First-principles data

## monoclinic NaNb₃Te₄O₁₆ (P2₁/m, #11)
r2SCAN results
energy above hull: 0.0 meV/atom
cohesive energy: 5.08 eV/atom
density: 5.19 g/cm³
formation energy with spin-orbit coupling: -1.952 eV/atom

## orthorhombic LiPa₂Br₁₁ (Ibam, #72)
r2SCAN+rVV10 results
energy above hull: 80 meV/atom
cohesive energy: 3.78 eV/atom
density: 4.07 g/cm³
formation energy with spin-orbit coupling: -1.528 eV/atom

## triclinic C₁₁H₁₅N₃O₅ (P1̄, #2)
r2SCAN+rVV10 results
energy above hull: 186 meV/atom
cohesive energy: 4.75 eV/atom
density: 1.52 g/cm³

## monoclinic LaAgW₂O₈ (C2/m, #12)
r2SCAN results
energy above hull: 0.0 meV/atom
cohesive energy: 6.25 eV/atom
density: 7.43 g/cm³
formation energy with spin-orbit coupling: -2.453 eV/atom

## monoclinic AcIrF₇ (P2₁, #4)
r2SCAN results
energy above hull: 0.0 meV/atom
cohesive energy: 4.80 eV/atom
density: 6.05 g/cm³
formation energy with spin-orbit coupling: -2.961 eV/atom

## monoclinic Na₂TmYTe₄ (P2/m, #10)
r2SCAN+rVV10 results
remark: 4f levels left out
energy above hull: 1 meV/atom
density: 5.51 g/cm³
formation energy with spin-orbit coupling: -1.547 eV/atom

## tetragonal FrRb₃H₄ (I4/mmm, #139)
r2SCAN+rVV10 results
energy above hull: 15 meV/atom
density: 3.55 g/cm³
formation energy with spin-orbit coupling: -0.253 eV/atom

## rhombohedral Rb₄CePu₃S₈ (R3̄m, #166)
r2SCAN+rVV10 results
energy above hull: 0.0 meV/atom
cohesive energy: 4.71 eV/atom
density: 5.32 g/cm³